{"compound": "ThCo5", "space_group": "P6/mmm", "method": "optB86b-vdW", "total spin moment [μB/formula unit]": 5.86}